DFT results

GFN1-xTB (tight binding) gives InGaP2 (space group P3m1) a unit cell volume of 96.46 Å³ and a number of formula units Z of 1. DFT (PBEsol) predicts that Co2CuAl5 (space group Pm, no. 6) has a cell volume V of 103.5 Å³ and a number of formula units Z of 1. r2SCAN meta-GGA predicts that Y4PdSn8 (space group Pmm2, no. 25) has a conventional cell volume (Z = 1) of 332.8 Å³ and a volume per atom of 25.60 Å³. rev-vdW-DF2 gives PbC3 (space group P-4m2) a unit cell volume of 48.76 Å³, a number of formula units Z of 1 and a volume per atom of 12.19 Å³.